Computed values

| formula | symmetry | theory | result | measured |
|---|---|---|---|---|
| LiZnP | P4/nmm | DFT-r2SCAN | density-of-states mass of the electrons 0.91 mₑ; electron mass in the lightest direction 0.27 mₑ; electron mass in the heaviest direction 0.79 mₑ; electrons' distance to the next band at their edge 0.00 eV; density-of-states mass of the holes 2.05 mₑ; hole mass in the lightest direction 0.30 mₑ | - |
| Bi2CrS4Cl | C2/m, #12 | r²SCAN+rVV10 | density-of-states mass of the electrons 1.72 mₑ; electron mass in the lightest direction 0.44 mₑ; electron mass in the heaviest direction 5.67 mₑ; electrons' distance to the next band at their edge 0.52 eV; density-of-states mass of the holes 1.97 mₑ; hole mass in the lightest direction 0.78 mₑ | - |
| ordered Sr0.5Ca0.5TeO3 | P21/c, #14 | DFT-r2SCAN | density-of-states mass of the electrons 4.81 mₑ; electron mass in the lightest direction 1.00 mₑ; electron mass in the heaviest direction 7.95 mₑ; electrons' distance to the next band at their edge 0.21 eV; density-of-states mass of the holes 1.89 mₑ; hole mass in the lightest direction 0.96 mₑ | - |
| YAuS2 | P-421m, #113 | DFT-r2SCAN | density-of-states mass of the electrons 0.33 mₑ; electron mass in the lightest direction 0.34 mₑ; electron mass in the heaviest direction 0.35 mₑ; electrons' distance to the next band at their edge 1.25 eV; density-of-states mass of the holes 1.01 mₑ; hole mass in the lightest direction 0.62 mₑ | - |
| MgHgSe2 | P-4m2 | r²SCAN+rVV10 | density-of-states mass of the electrons 0.12 mₑ; electron mass in the lightest direction 0.12 mₑ; electron mass in the heaviest direction 0.15 mₑ; electrons' distance to the next band at their edge 2.70 eV; density-of-states mass of the holes 1.55 mₑ; hole mass in the lightest direction 0.77 mₑ | - |
| CaZn2As2 | P-3m1, #164 | r²SCAN+rVV10 | density-of-states mass of the electrons 0.48 mₑ; electron mass in the lightest direction 0.15 mₑ; electron mass in the heaviest direction 2.50 mₑ; electrons' distance to the next band at their edge 0.71 eV; density-of-states mass of the holes 0.61 mₑ; hole mass in the lightest direction 0.27 mₑ | - |
| KSbSe2 | R-3m, #166 | r²SCAN+rVV10 | density-of-states mass of the electrons 0.29 mₑ; electron mass in the lightest direction 0.15 mₑ; electron mass in the heaviest direction 1.33 mₑ; electrons' distance to the next band at their edge 1.26 eV; density-of-states mass of the holes 9.57 mₑ; hole mass in the lightest direction 0.78 mₑ | - |
| LiGe2BrCl2 | P-3m1, #164 | r²SCAN+D4 | density-of-states mass of the electrons 0.29 mₑ; electrons' least distance to the next band, among the states near their edge 0.00 eV; electron mass in the lightest direction 0.05 mₑ; electrons' distance to the next band at their edge 0.00 eV; density-of-states mass of the holes 1.59 mₑ; holes' least distance to the next band, among the states near their edge 0.00 eV | - |
| BaSrIn4P4 | P-3m1 | DFT-r2SCAN | density-of-states mass of the electrons 1.19 mₑ; electron mass in the lightest direction 0.37 mₑ; electron mass in the heaviest direction 1.05 mₑ; electrons' distance to the next band at their edge 0.47 eV; density-of-states mass of the holes 0.25 mₑ; hole mass in the lightest direction 0.08 mₑ | - |
| Li2SnO2 | P21/m, #11 | DFT-r2SCAN | density-of-states mass of the electrons 1.08 mₑ; electron mass in the lightest direction 0.28 mₑ; electron mass in the heaviest direction 1.33 mₑ; electrons' distance to the next band at their edge 0.08 eV; density-of-states mass of the holes 3.36 mₑ; hole mass in the lightest direction 0.91 mₑ | - |
| RhTeCl | C2/m, #12 | r²SCAN+rVV10 | density-of-states mass of the electrons 1.87 mₑ; electron mass in the lightest direction 0.45 mₑ; electron mass in the heaviest direction 0.82 mₑ; electrons' distance to the next band at their edge 0.56 eV; density-of-states mass of the holes 2.82 mₑ; hole mass in the lightest direction 0.68 mₑ | - |
| Li2HgO2 | I4/mmm | r²SCAN+rVV10 | density-of-states mass of the electrons 1.42 mₑ; electron mass in the lightest direction 0.33 mₑ; electron mass in the heaviest direction 1.30 mₑ; electrons' distance to the next band at their edge 3.29 eV; density-of-states mass of the holes 6.21 mₑ; hole mass in the lightest direction 1.40 mₑ | - |
| AgHgSBr | Pmma, #51 | r²SCAN+D4 | density-of-states mass of the electrons 0.34 mₑ; electrons' least distance to the next band, among the states near their edge 0.92 eV; electron mass in the lightest direction 0.27 mₑ; electron mass in the heaviest direction 0.45 mₑ; electrons' distance to the next band at their edge 0.98 eV; density-of-states mass of the holes 4.09 mₑ | - |
| chalcopyrite AgAlSe2 | - | r²SCAN+rVV10 | density-of-states mass of the electrons 0.17 mₑ; electron mass in the lightest direction 0.16 mₑ; electron mass in the heaviest direction 0.17 mₑ; electrons' distance to the next band at their edge 1.01 eV; density-of-states mass of the holes 1.43 mₑ; hole mass in the lightest direction 0.84 mₑ | - |
| α-GeTe | R3m, #160 | r²SCAN+rVV10 | density-of-states mass of the electrons 0.64 mₑ; electron mass in the lightest direction 0.09 mₑ; electron mass in the heaviest direction 0.33 mₑ; electrons' distance to the next band at their edge 0.30 eV; density-of-states mass of the holes 0.87 mₑ; hole mass in the lightest direction 0.16 mₑ | hole mass 0.3 m_e (2e+20 carriers per cm³, density-of-states) |
| TlFeSe2 | C2/m, #12 | DFT-r2SCAN | density-of-states mass of the electrons 6.59 mₑ; electron mass in the lightest direction 3.25 mₑ; electron mass in the heaviest direction 7.04 mₑ; electrons' distance to the next band at their edge 0.07 eV; density-of-states mass of the holes 2.43 mₑ; hole mass in the lightest direction 0.93 mₑ | - |